First-principles data

Au4Cu3Hg in I4/mmm was studied in r²SCAN, where its unit-cell volume (16 atoms) equals 252.1 Å³.
Ru2VGe (ruthenium vanadium germanide) in Fm-3m was studied in PBE0, where its cell volume (Z = 4) equals 212.5 Å³.
Within r2SCAN+rVV10, cesium lead fluoride in Amm2 is found to have a volume of the conventional unit cell (Z = 2) of 217.5 Å³ and a volume per atom of 21.75 Å³.
Within r²SCAN, NiIn4C2 (nickel indium carbide) in P-3 is found to have a volume of the unit cell of 1222 Å³ and a number of formula units Z of 9.